Simulation summary

crystal & space group & theory & result \\
\hline
ZrSiO4 & Cmmm, No. 65 & BLYP & volume of the unit cell (12 atoms) 129.8 Å³; volume per atom 10.82 Å³ \\
InGa2AlSb2As2 & Cm, No. 8 & HSE & conventional cell volume 436.0 Å³; number of atoms in the cell 16 \\
zincblende HgTe & - & PBEsol+D3(BJ) & unit cell volume (8 atoms) 265.7 Å³ \\
CaAl2Po4 & I422, No. 97 & r²SCAN & cell volume V 485.4 Å³; number of formula units Z 2; volume per atom 34.67 Å³ \\
Cu2Ag7 & P-31m, No. 162 & r2SCAN+D4 & unit cell volume 142.7 Å³; number of atoms in the cell 9 \\
Ni2GeSi & Pmn21 & PET-OMat-S (machine-learned potential) & volume of the unit cell 102.9 Å³; number of formula units Z 2 \\
Lu2O2(SO3) & P-1, No. 2 & r²SCAN & conventional cell volume (Z = 2) 194.4 Å³ \\
ZrSi2 & Cmcm & GGA-PBEsol & unit cell volume 195.8 Å³; number of atoms in the cell 12 \\
SiSn & R-3m, No. 166 & HSE & conventional cell volume (hexagonal axes) 650.1 Å³; number of formula units Z 12 \\
Ti2CN & R-3m, No. 166 & GGA-PBE & conventional cell volume (hexagonal axes, 12 atoms) 118.5 Å³ \\
CuPt-ordered In2AsSb & - & GGA-PBEsol & volume of the unit cell (hexagonal axes, 12 atoms) 376.9 Å³; volume per atom 31.41 Å³ \\
AuRh & P-6m2, No. 187 & MACE-MPA-0 (machine-learned potential) & unit cell volume (2 atoms) 32.05 Å³ \\
Ti3Te & Pm-3n, No. 223 & r2SCAN+rVV10 & unit cell volume 138.4 Å³; number of atoms in the cell 8 \\
SrCaAuZn & Amm2 & r2SCAN+SOC & unit-cell volume (8 atoms) 222.7 Å³ \\
NbTcB & P-62m & r²SCAN & conventional cell volume (Z = 6) 223.6 Å³ \\
Mg3STe2 & P3m1, No. 156 & GGA-PBEsol & unit cell volume 353.0 Å³; number of formula units Z 2 \\
HgAt & F-43m, No. 216 & HSE & unit cell volume (Z = 4) 398.1 Å³ \\
Mg3TiRh4 & R-3m, No. 166 & PET-MAD-S 1.6 (machine-learned potential) & conventional cell volume (hexagonal axes, 24 atoms) 348.6 Å³; volume per atom 14.53 Å³ \\
Ti2CuGa & P4/mmm, No. 123 & r²SCAN & volume of the conventional unit cell 59.72 Å³; number of atoms in the cell 4; volume per atom 14.93 Å³ \\
half-Heusler YPdSb & - & r²SCAN & unit cell volume (12 atoms) 284.5 Å³; volume per atom 23.71 Å³ \\
Cu4B12S7 & I2_12_12_1, No. 24 & r2SCANh & cell volume (92 atoms) 1182 Å³ \\
Cu3Rh4O8 & R-3m, No. 166 & r²SCAN & cell volume V (hexagonal axes, Z = 3) 561.1 Å³ \\
BaAs4O6S & P6/mmm & rev-vdW-DF2 & volume of the conventional unit cell 197.2 Å³; number of atoms in the cell 12; volume per atom 16.43 Å³ \\
TlGd2Cu3S5 & Cmcm, No. 63 & r²SCAN & cell volume 906.0 Å³; number of formula units Z 4; volume per atom 20.59 Å³ \\
TaWIr3Co3 & Amm2 & PET-OMat-S (machine-learned potential) & conventional cell volume 217.0 Å³; number of atoms in the cell 16; volume per atom 13.57 Å³ \\
TaSiGe2 & P-4m2, No. 115 & rVV10 & cell volume V (Z = 1) 97.99 Å³ \\
Sc3In3BN7 & R3m, No. 160 & MACE-MPA-0 (machine-learned potential) & volume of the conventional unit cell (hexagonal axes) 479.0 Å³; number of formula units Z 3 \\
PbBi4S7 & Cm & r2SCAN+rVV10 & conventional cell volume 620.9 Å³; number of atoms in the cell 24 \\
GeSb2S4 & I-4m2 & GGA-PBE & unit cell volume (14 atoms) 329.8 Å³ \\
CoMnO2 & P2_1/c, No. 14 & HSE & unit cell volume 210.4 Å³; number of formula units Z 4 \\
KGdW2O8 & C2/c & r2SCAN+U & unit cell volume (48 atoms) 644.2 Å³; volume per atom 13.42 Å³ \\
ZnGeAs2 & R3m, No. 160 & GGA-PBE & conventional cell volume (hexagonal axes) 284.3 Å³; number of atoms in the cell 12 \\